Calculated properties

| crystal | symmetry | theory | result |
|---|---|---|---|
| triclinic BGa2InP4 | P1 | DFT (PBEsol) | unit cell volume (16 atoms) 304.4 Å³ |
| 4H-Ag | P63/mmc | DFT (PBE) | unit cell volume (4 atoms) 71.36 Å³ |